Computed values

[HSE06] Na2LiWO3F3 (R3, rhombohedral): mean atomic volume = 12.6 A^3/atom
[r²SCAN+U] Sr5V3O13 (P63/m, hexagonal): max. atomic moment = 0.89 μ_B, saturation magnetization = 0.00 T, magnetic energy difference ΔE = E_other − EFM (lowest-energy other order) = -5 meV per magnetic atom
[r²SCAN+U] Mo2(PO4)3 (P-1, triclinic): electron effective mass = 21.00 m0
[r2SCAN] La2Al3Ge (Pmm2, orthorhombic): position of the reflectivity dip = 490 nm, reflectance at the dip = 44 %
[the RPA on formation and cohesion (on r²SCAN's orbitals)] TiCoPt (Cmcm, orthorhombic): atomisation energy per atom within the random phase approximation (RPA) = 5.41 eV atom⁻¹
[r²SCAN+rVV10] C14H21NO3 (P21, monoclinic): E_hull = 109 meV/atom, cohesive energy per atom = 4.64 eV atom⁻¹, crystallographic density Dx = 1.34 g/cm³
[r²SCAN+rVV10] C10H10BaO8S2 (C2/c): calculated volume deformation potential of the minimum direct band gap = 0.79 eV, B = 20.3 GPa
[r²SCAN + SOC] Bi2ScRhO6 (P21/c): spin splitting of the valence band = 0.00 meV, k-linear spin-splitting coefficient of the valence band = 0.00 eV Å, conduction-band spin splitting = 0.00 meV, spin-splitting coefficient α for conduction electrons = 0.00 eV Å